Computed values

compound	symmetry	system	method	Eg (RPBE) [eV]
tetragonal U2ONS2	P-4m2, #115	compare: mixture	RPBE	0.00